| Compound | Symmetry | Case | Functional | Result |
|---|---|---|---|---|
| Pu2SrCs3Br9 | No. 164 | - | r²SCAN+U | mean Bader charge on cesium atoms 0.90 e; mean Bader charge on strontium atoms 1.57 e; mean Bader charge on plutonium atoms 1.50 e; mean Bader charge on bromine atoms -0.81 e |
| CuNiCoSi | No. 216 | - | r2SCAN | bare intraband plasma frequency ħω_p 5.02 eV; energy of the lowest plasmon mode 18.65 eV; plasmonic FOM (−Re ε/Im ε) at 633 nm 0.49; solar absorptance αs (opaque) 40 %; daylight transmittance of a 10 nm film 32 %; absorptive part ε2 of the interband dielectric function averaged from 800 to 2500 nm 28 |
| SnTi3 | No. 221 | +1.6% biaxial strain in the (001) plane | PBEsol | calculated band gap 0.00 eV |
| Bi2PdMn2 | No. 8 | - | r²SCAN+rVV10 | ρ 9.32 g/cc; E_hull (compound itself excluded from the hull) 55 meV per atom; cohesive energy 3.47 eV/atom; N(EF) 0.37 per eV per atom |